Gd-Pt-Sn compound GdPt2Sn (P6_3/mmc), (10-13) surface, slab: large by learned potential, on a structure that it relaxed and DFT didn't -> machine-learning force field (MLFF) adsorption energy ΔE_ads of H at a geometry relaxed only with the MLFF -0.58 eV, machine-learning force field (MLFF) adsorption energy ΔE_ads of N at a geometry relaxed only with the MLFF -0.36 eV, E_ads(H) − E_ads(N) from an MLIP (MLIP-relaxed structure, no DFT relaxation) -0.22 eV